{"compound": "HfPtAgCu", "space_group": "I-4m2", "method": "HSE06", "density of states within about 0.2 eV of the Fermi level [states/eV per atom]": 0.288, "mean Fermi velocity [10⁵ m/s]": 4.398}
{"compound": "PdNpI6", "space_group": "C2/m", "method": "HSE06", "calculated band gap [eV]": 1.59}
{"compound": "trigonal Sr₅Nb₄O₁₅ (0001)", "space_group": "P3̄m1", "method": "r2SCAN", "surface ionization energy [eV]": 5.39}
{"compound": "orthorhombic VFeSi", "space_group": "Amm2", "method": "r2SCAN", "shear modulus [GPa]": 100, "Young's modulus [GPa]": 253, "Poisson ratio": 0.27, "density [g/cm³]": 6.10, "hydrostatic bulk modulus [GPa]": 181, "universal anisotropy index": 1.1}
{"compound": "tetragonal Hf₂NbRu₅B₂", "space_group": "P4/mbm", "method": "r2SCAN", "mean Bader basin volume (Hf) [Å³]": 12.4, "mean Bader basin volume (Nb) [Å³]": 12.5, "mean Bader basin volume (Ru) [Å³]": 16.7, "mean Bader basin volume (B) [Å³]": 7.8}
{"compound": "Fe7Pd6", "space_group": "Pbam", "method": "r2SCAN", "states at the Fermi level [per eV per atom]": 0.45}
{"compound": "Cd6Zn(SH)S6Cl", "space_group": "Pmn21", "system": "(010) surface", "method": "r2SCAN+rVV10", "remark": "about 1.0 eV less on a face of like energy", "surface semilocal ionisation energy [eV]": 7.18, "surface semilocal electron affinity [eV]": 5.38}
{"compound": "cubic La₆Zn₂₃", "space_group": "Fm3̄m", "method": "r2SCAN", "energy of formation [eV per atom]": -0.32}
{"compound": "La6CrO12", "space_group": "R-3", "system": "electrons", "method": "HSE06 with spin–orbit coupling", "remark": "The electrons are so heavy that they may hop rather than move in bands, which the calculation assumes", "Seebeck coefficient at 600 K (doping 1e+18 per cm³) [μV/K]": -811, "Seebeck coefficient at 600 K (doping 1e+19 per cm³) [μV/K]": -613, "Seebeck coefficient at 600 K (doping 1e+20 per cm³) [μV/K]": -414, "Seebeck coefficient at 600 K (doping 1e+21 per cm³) [μV/K]": -213}
{"compound": "monoclinic K₂BeSi₄O₁₀", "space_group": "P2₁/c", "method": "HSE06", "calculated least direct gap [eV]": 6.59, "calculated band gap with spin-orbit coupling [eV]": 6.57}
{"compound": "Sr2Ni2Cu", "space_group": "R-3m", "method": "r2SCAN+rVV10", "exfoliation energy [meV/Å²]": 42.5, "exfoliation energy [meV/atom]": 124, "exfoliation energy from a better stacking [meV/Å²]": 49.4, "layer states at Fermi level [per eV per atom]": 0.39, "layer work function [eV]": 2.98}
{"compound": "monoclinic LaY₃O₆", "space_group": "Cm", "method": "PBEsol", "transverse speed of sound in a polycrystal [km/s]": 2.718, "elastic Debye temperature [K]": 378.3}
{"compound": "orthorhombic HfBi", "space_group": "Pmmn", "method": "r2SCAN+rVV10", "interband ε2 (3 eV)": 14, "interband ε2 (5 eV)": 10}
{"compound": "cubic Rh₂CuSi", "space_group": "Fm3̄m", "method": "r2SCAN", "states at the Fermi level per eV per atom of its element (Rh 4d)": 0.50, "states at the Fermi level per eV per atom of its element (Cu 3d)": 0.17, "states at the Fermi level per eV per atom of its element (Si 3p)": 0.096}
{"compound": "Bi2FeF8", "space_group": "C2/m", "method": "HSE06", "electronic permittivity": 2.85, "refractive index": 1.69, "birefringence": 0.029, "reflectance below the gap": 0.065, "electronic polarisability [Å³ per formula unit]": 14.6}
{"compound": "triclinic SnV₂Br₆", "space_group": "P1̄", "method": "r2SCAN+rVV10", "energy above competing phases [meV/atom]": 78}